First-principles data

Crystal; Symmetry; Theory; Remark; Magnetic moment [μB/formula unit]
I5LaO16V; P21/c; vdW-DF2; -; 1.00
S24V13; P-31m; r²SCAN; the magnetic order is undecided; 17.00